Simulation summary

crystal & space group & theory & temperature coefficient of resistivity at 300 K [% per K] & volume resistivity at 77 K [micro-ohm cm] & electrical resistivity ρ at 300 K of a 8 nm wire oriented along the most favourable of the three axes [micro-ohm cm] & current-weighted average electron MFP ⟨ℓ⟩ at 300 K [nm] & Drude relaxation time at 300 K [fs] & κ$_{el}$ at 300 K from the Wiedemann–Franz relation [W/m-K] \\
\hline
HfB12 & Fm-3m & PBEsol+SOC & 0.39 & 3.6 & 28 & 6.5 & 5.6 & 37 \\
rhombohedral LaRh$_3$ & R-3m, no. 166 & r²SCAN & 0.34 & 20 & 100 & 1.5 & 3.8 & 8.0 \\
Er4YAl15 & R-3m & r²SCAN & 0.39 & 2.2 & 35 & 13 & 16 & 40 \\
ThNiIn & P-62m & PBEsol+SOC & 0.34 & 12 & 51 & 5.2 & 11 & 12 \\
LaIrGe3 & I4mm & PBEsol+SOC & 0.36 & 4.6 & 40 & 8.6 & 14 & 27 \\
rhombohedral LiSr$_4$Tm$_3$Se$_8$ & R-3m, no. 166 & r²SCAN & 0.35 & 5.3 & 71 & 10 & 15 & 24 \\
SmPd2Ge2 & I4/mmm & r²SCAN & 0.35 & 4.0 & 19 & 6.5 & 8.0 & 36 \\